DFT results

Cd$_7$S$_3$SeTe$_3$ [R3m, rhombohedral] by Stillinger-Weber (force field) → lowest q = 0 optical phonon frequency ν$_{opt}$ (minus sign if imaginary) 27.30 cm^-1
Ca$_3$Mg$_4$La [P4/mmm, tetragonal] by GGA-PBEsol → lowest q = 0 optical phonon frequency ν$_{opt}$ (minus sign if imaginary) 62.09 cm^-1
Nb$_4$Ru$_3$Mo$_2$ [P$\bar{3}$m1, trigonal] by GGA-PBEsol → lowest q = 0 optical phonon frequency ν$_{opt}$ (minus sign if imaginary) 86.77 cm^-1, phonon-limited basal-plane resistivity at room temperature 74.46 μΩ·cm, ρ$_c$ (phonon-limited, 300 K) 44.99 μΩ·cm, electron-phonon mass enhancement parameter λ 1.262, electron MFP at room temperature 1.883 nm
AgLu$_2$AsSe$_2$ [I$\bar{4}$m2, tetragonal] by r²SCAN → lowest q = 0 optical phonon frequency ν$_{opt}$ (minus sign if imaginary) 24.33 cm^-1
PdAlTe$_4$ [C2/m, monoclinic], -2.4% (001) biaxial strain by r²SCAN → lowest q = 0 optical phonon frequency ν$_{opt}$ (minus sign if imaginary) 64.59 cm^-1
ordered NbGa$_{0.5}$Al$_{1.5}$ [R$\bar{3}$m, rhombohedral] by r²SCAN → lowest q = 0 optical phonon frequency ν$_{opt}$ (minus sign if imaginary) 101.6 cm^-1
barium thioaluminate [Cccm, orthorhombic] by PET-MAD-S 1.6+D3(BJ) (machine-learned potential) → lowest q = 0 optical phonon frequency ν$_{opt}$ (minus sign if imaginary) 44.69 cm^-1, average lattice thermal conductivity at room temperature 4.550 W/(m·K), average lattice thermal conductivity of the isotopically pure crystal at room temperature 4.607 W/(m·K)
Cs$_2$HfBr$_5$I [I4mm, tetragonal], ε_[110] = +1%, uniaxial by GGA-PBEsol → lowest q = 0 optical phonon frequency ν$_{opt}$ (minus sign if imaginary) 20.07 cm^-1, average high-frequency dielectric constant 3.642, n$_{avg}$ (long-wavelength limit, mean over directions) 1.908
Y$_2$LuGaN [P4/mmm, tetragonal] by GGA-PBEsol → lowest q = 0 optical phonon frequency ν$_{opt}$ (minus sign if imaginary) 92.46 cm^-1
Pb$_2$Sn$_2$HgS$_5$ [Cm, monoclinic], -0.75% (010) biaxial strain by GGA-PBEsol → lowest q = 0 optical phonon frequency ν$_{opt}$ (minus sign if imaginary) 28.32 cm^-1
CdHg2Zn2Se5 [R3m] by r²SCAN → lowest q = 0 optical phonon frequency ν$_{opt}$ (minus sign if imaginary) 17.69 cm^-1
nickel disulfide [Pnnm, orthorhombic] by GGA-PBEsol → lowest q = 0 optical phonon frequency ν$_{opt}$ (minus sign if imaginary) 110.8 cm^-1
Hf$_3$Ru$_2$Au [P4/mmm, tetragonal] by GGA-PBEsol → lowest q = 0 optical phonon frequency ν$_{opt}$ (minus sign if imaginary) 54.35 cm^-1
LiTi$_2$IO$_6$ [R3, rhombohedral] by SevenNet-0 (machine-learned potential) → lowest q = 0 optical phonon frequency ν$_{opt}$ (minus sign if imaginary) -40.16 cm^-1
VP4 [C2/c], -1.6% biaxial strain in the (100) plane by GGA-PBEsol → lowest q = 0 optical phonon frequency ν$_{opt}$ (minus sign if imaginary) 152.3 cm^-1
CuAg [Fd$\bar{3}$m, cubic] by EAM (force field) → lowest q = 0 optical phonon frequency ν$_{opt}$ (minus sign if imaginary) 64.95 cm^-1
Ag$_5$SnSb [P4/mmm, tetragonal] by GGA-PBEsol → lowest q = 0 optical phonon frequency ν$_{opt}$ (minus sign if imaginary) 21.14 cm^-1
Ag5Al [P4/mmm], at 6 GPa by GGA-PBEsol → lowest q = 0 optical phonon frequency ν$_{opt}$ (minus sign if imaginary) 65.56 cm^-1
MgCdSe2 [P-4m2], +0.75% biaxial strain in the (100) plane by r²SCAN → lowest q = 0 optical phonon frequency ν$_{opt}$ (minus sign if imaginary) 40.82 cm^-1, average high-frequency dielectric constant 5.208, n$_{avg}$ (long-wavelength limit, mean over directions) 2.282
TiS2 [P42/mnm] by r²SCAN (remark: doubtful) → lowest q = 0 optical phonon frequency ν$_{opt}$ (minus sign if imaginary) 51.73 cm^-1
ordered In$_{0.8}$Ga$_{0.2}$Sb [Imm2, orthorhombic] by PET-OMAD-S (machine-learned potential) → lowest q = 0 optical phonon frequency ν$_{opt}$ (minus sign if imaginary) 33.69 cm^-1
AgCuHgSiS4 [I-4] by PET-MAD-S 1.6 (machine-learned potential) → lowest q = 0 optical phonon frequency ν$_{opt}$ (minus sign if imaginary) 31.39 cm^-1
LaPdSn [P6$_3$/mmc, hexagonal] by PET-MAD-S 1.6 (machine-learned potential) (remark: doubtful: it relaxed to a cell whose proportions differ from the given one's by over 8%) → lowest q = 0 optical phonon frequency ν$_{opt}$ (minus sign if imaginary) -52.11 cm^-1
D019 Ti$_3$Sn by optB88-vdW → lowest q = 0 optical phonon frequency ν$_{opt}$ (minus sign if imaginary) 82.50 cm^-1
ordered Hf$_{0.8}$Ti$_{0.2}$S$_{1.2}$Se$_{0.8}$ [P3m1, trigonal], ε_[1$\bar{1}$00] = +0.5%, uniaxial by r2SCAN+D3(BJ) → lowest q = 0 optical phonon frequency ν$_{opt}$ (minus sign if imaginary) 12.91 cm^-1
Sc5Nb2O12 [C2/m] by GGA-PBEsol → lowest q = 0 optical phonon frequency ν$_{opt}$ (minus sign if imaginary) 95.17 cm^-1
ordered TaHfGe$_{0.5}$Si$_{0.5}$ [P4mm, tetragonal] by PET-MAD-S 1.6 (machine-learned potential) → lowest q = 0 optical phonon frequency ν$_{opt}$ (minus sign if imaginary) 62.06 cm^-1
CaGa$_6$ [P4/mmm, tetragonal] by GGA-PBEsol → lowest q = 0 optical phonon frequency ν$_{opt}$ (minus sign if imaginary) -40.34 cm^-1
C [Fd-3m], +1.12% shear strain between [001] and [110] by GGA-PBEsol → lowest q = 0 optical phonon frequency ν$_{opt}$ (minus sign if imaginary) 1292 cm^-1, average high-frequency dielectric constant 5.875, n$_{avg}$ (long-wavelength limit, mean over directions) 2.424; vs expt.: unstrained C (diamond, Fd-3m): electronic permittivity 5.76 (square of refractive index), refractive index 2.417 (visible light)
Ga7P5Sb2 [R3m], on the lattice of In7P5Sb2 by r²SCAN → lowest q = 0 optical phonon frequency ν$_{opt}$ (minus sign if imaginary) 32.31 cm^-1
MnRe$_3$Ga$_4$Si$_4$ [I4mm, tetragonal], ε_[110] = +3%, uniaxial by r²SCAN → lowest q = 0 optical phonon frequency ν$_{opt}$ (minus sign if imaginary) 101.5 cm^-1
HfZr$_2$Rh$_6$Ga$_3$ [Immm, orthorhombic] by GGA-PBEsol → lowest q = 0 optical phonon frequency ν$_{opt}$ (minus sign if imaginary) 100.4 cm^-1